{"formula": "ordered Hf0.5Zr0.5O2", "sg": "Pc", "case": "Y replacing Zr next to W replacing Hf, atomically ordered alloy", "xc": "PBE0", "binding energy (positive if they attract) (W_Hf(+2) + Y_Zr(-1) → W_Hf–Y_Zr(+1)) [eV]": 0.50, "binding energy (positive if they attract) (W_Hf(+1) + Y_Zr(-1) → W_Hf–Y_Zr(0)) [eV]": 0.37, "binding energy (positive if they attract) (W_Hf(0) + Y_Zr(-1) → W_Hf–Y_Zr(-1)) [eV]": 0.11, "binding energy (positive if they attract) (W_Hf(-1) + Y_Zr(-1) → W_Hf–Y_Zr(-2)) [eV]": -0.12, "binding energy (positive if they attract) (W_Hf(-2) + Y_Zr(-1) → W_Hf–Y_Zr(-3)) [eV]": -0.13}
{"formula": "A-type lanthanum oxide", "case": "La vacancy next to F replacing O", "xc": "PBE0", "remark": "the host may rearrange around F_O–v_La(+1); F_O–v_La can rearrange into a lower defect; the host may rearrange around v_La(0)", "binding energy (positive if they attract) (F_O(+1) + v_La(0) → F_O–v_La(+1)) [eV]": 0.32}
{"formula": "zincite (zinc oxide)", "case": "Li replacing Zn next to Cu replacing Zn", "xc": "HSE06", "remark": "Li_Zn probably holds its hole too weakly here", "binding energy (positive if they attract) (Fermi level at mid-gap) [eV]": 0.07, "binding energy (positive if they attract) (Fermi level at the conduction band's bottom) [eV]": 0.07}
{"formula": "2H-MoS2", "sg": "P63/mmc", "case": "vacancy of Mo next to a vacancy of S", "xc": "HSE06", "binding energy (positive if they attract) (v_Mo(0) + v_S(0) → v_Mo–v_S(0)) [eV]": 2.24, "binding energy (positive if they attract) (v_Mo(-1) + v_S(-1) → v_Mo–v_S(-2)) [eV]": 2.14}
{"formula": "bixbyite indium oxide", "case": "In vacancy next to Zr replacing In", "xc": "PBE0", "remark": "Zr_In–v_In(+2) can rearrange into a lower defect; the host may rearrange around Zr_In–v_In(+2); the host may rearrange around v_In(+1)", "binding energy (positive if they attract) (Zr_In(+1) + v_In(+1) → Zr_In–v_In(+2)) [eV]": 0.23}
{"formula": "sapphire (alumina)", "case": "interstitial O next to Y replacing Al", "xc": "r²SCAN", "remark": "Y_Al–O_i(-2) is lower with its parts further apart", "binding energy (positive if they attract) (Y_Al(0) + O_i(-2) → Y_Al–O_i(-2)) [eV]": 0.87}
{"formula": "polar orthorhombic hafnium oxide", "sg": "Pca2_1", "case": "Zr replacing Hf next to Ta replacing Hf", "xc": "PBE0", "remark": "some electrons of Ta_Hf(-3) may be the host's own", "binding energy (positive if they attract) (Ta_Hf(-3) + Zr_Hf(0) → Ta_Hf–Zr_Hf(-3)) [eV]": 0.16}
{"formula": "zinc-blende gallium arsenide", "sg": "F-43m", "case": "As vacancy next to N replacing As", "xc": "HSE06", "remark": "N_As–v_As can rearrange into a lower defect; v_As can rearrange into a lower defect", "binding energy (positive if they attract) (Fermi level at the valence band's top) [eV]": 0.20, "binding energy (positive if they attract) (Fermi level at mid-gap) [eV]": 0.17, "binding energy (positive if they attract) (Fermi level at the conduction band's bottom) [eV]": 0.21, "binding energy (positive if they attract) (between neutral defects) [eV]": 0.29}
{"formula": "wurtzite GaN", "sg": "P63mc", "case": "C on Ga's site next to F on N's site", "xc": "HSE06", "binding energy (positive if they attract) (Fermi level at the valence band's top) [eV]": 0.91, "binding energy (positive if they attract) (Fermi level at mid-gap) [eV]": 1.07, "binding energy (positive if they attract) (Fermi level at the conduction band's bottom) [eV]": 1.63, "binding energy (positive if they attract) (between neutral defects) [eV]": 1.63}
{"formula": "wurtzite aluminum nitride", "sg": "P6_3mc", "case": "S replacing N next to Be replacing Al", "xc": "HSE06", "binding energy (positive if they attract) (Be_Al(0) + S_N(+1) → Be_Al–S_N(+1)) [eV]": 0.77, "binding energy (positive if they attract) (Be_Al(-1) + S_N(+1) → Be_Al–S_N(0)) [eV]": 1.48}
{"formula": "4H-silicon carbide", "sg": "P6_3mc", "case": "Sc replacing Si next to P replacing Si", "xc": "HSE06", "binding energy (positive if they attract) (P_Si(+1) + Sc_Si(0) → P_Si–Sc_Si(+1)) [eV]": 0.21, "binding energy (positive if they attract) (P_Si(+1) + Sc_Si(-1) → P_Si–Sc_Si(0)) [eV]": 0.52}
{"formula": "zinc-blende cadmium telluride", "sg": "F-43m", "case": "P replacing Te next to P replacing Te", "xc": "HSE06", "binding energy (positive if they attract) (Fermi level at mid-gap) [eV]": -0.32, "binding energy (positive if they attract) (Fermi level at the conduction band's bottom) [eV]": -0.32}
{"formula": "β-silicon nitride", "sg": "P6_3/m", "case": "Hf replacing Si next to Al replacing Si", "xc": "HSE06", "binding energy (positive if they attract) (Fermi level at the valence band's top) [eV]": 0.08, "binding energy (positive if they attract) (Fermi level at mid-gap) [eV]": -0.03, "binding energy (positive if they attract) (between neutral defects) [eV]": 0.08}
{"formula": "α-quartz silica", "case": "O vacancy next to P replacing Si", "xc": "r²SCAN", "remark": "P_Si–v_O(+3) may not be converged", "binding energy (positive if they attract) (P_Si(+1) + v_O(+2) → P_Si–v_O(+3)) [eV]": -2.17}
{"formula": "orthorhombic disilicon dinitride oxide", "sg": "Cmc2_1", "case": "interstitial H next to O on the N site", "xc": "HSE06", "remark": "O_N–H_i(+2) is lower with its parts further apart", "binding energy (positive if they attract) (O_N(+1) + H_i(+1) → O_N–H_i(+2)) [eV]": -1.05}
{"formula": "rutile SnO2", "sg": "P42/mnm", "case": "Al on Sn's site next to Zn on Sn's site", "xc": "HSE06", "remark": "the host may rearrange around Al_Sn–Zn_Sn(-1)", "binding energy (positive if they attract) (Al_Sn(-1) + Zn_Sn(0) → Al_Sn–Zn_Sn(-1)) [eV]": 0.95}
{"formula": "monoclinic zirconia", "sg": "P2_1/c", "case": "Zr vacancy next to Nb replacing Zr", "xc": "r²SCAN", "remark": "v_Zr can rearrange into a lower defect", "binding energy (positive if they attract) (Nb_Zr(+1) + v_Zr(-4) → Nb_Zr–v_Zr(-3)) [eV]": 1.15, "binding energy (positive if they attract) (Nb_Zr(0) + v_Zr(-4) → Nb_Zr–v_Zr(-4)) [eV]": 0.32}
{"formula": "monoclinic IGZO", "sg": "P2/m", "case": "Zn vacancy next to Sn replacing Ga, atomically ordered alloy", "xc": "HSE06", "binding energy (positive if they attract) (Fermi level at mid-gap) [eV]": 0.98, "binding energy (positive if they attract) (Fermi level at the conduction band's bottom) [eV]": 0.98}
{"formula": "zinc-blende GaP", "sg": "F-43m", "case": "N on P's site next to S on P's site", "xc": "HSE06", "binding energy (positive if they attract) (Fermi level at the valence band's top) [eV]": 0.02, "binding energy (positive if they attract) (Fermi level at mid-gap) [eV]": 0.02, "binding energy (positive if they attract) (between neutral defects) [eV]": 0.29}
{"formula": "tungstenite (tungsten disulfide)", "sg": "P6_3/mmc", "case": "N replacing S next to Mo replacing W", "xc": "HSE06", "binding energy (positive if they attract) (Mo_W(0) + N_S(0) → Mo_W–N_S(0)) [eV]": -0.08, "binding energy (positive if they attract) (Mo_W(0) + N_S(-1) → Mo_W–N_S(-1)) [eV]": -0.09}
{"formula": "BN", "sg": "F-43m", "case": "S on N's site next to a vacancy of N", "xc": "HSE06", "remark": "S_N–v_N(-2) can rearrange into a lower defect; S_N–v_N(-2) has rearranged away from the named sites; S_N–v_N can rearrange into a lower defect; v_N can rearrange into a lower defect", "binding energy (positive if they attract) (Fermi level at the conduction band's bottom) [eV]": 3.75}
{"formula": "zircon-type ZrSiO4", "case": "Si vacancy next to F replacing O", "xc": "HSE06", "remark": "F_O–v_Si(+1) can rearrange into a lower defect; the host may rearrange around F_O–v_Si(+1); F_O–v_Si can rearrange into a lower defect; v_Si(0) can rearrange into a lower defect; the host may rearrange around v_Si(0); v_Si can rearrange into a lower defect", "binding energy (positive if they attract) (F_O(+1) + v_Si(0) → F_O–v_Si(+1)) [eV]": 2.00}
{"formula": "HfSiO4", "sg": "I41/amd", "case": "vacancy of Hf next to a vacancy of O", "xc": "r²SCAN", "remark": "the host may rearrange around v_Hf–v_O(+3); v_Hf–v_O(+3) may not be converged; the host may rearrange around v_Hf(+1)", "binding energy (positive if they attract) (v_Hf(+1) + v_O(+2) → v_Hf–v_O(+3)) [eV]": 1.37}
{"formula": "zinc-blende GaSb", "sg": "F-43m", "case": "Zn on Ga's site next to Zn on Ga's site", "xc": "HSE06", "binding energy (positive if they attract) (Zn_Ga(-1) + Zn_Ga(-1) → Zn_Ga–Zn_Ga(-2)) [eV]": -0.23}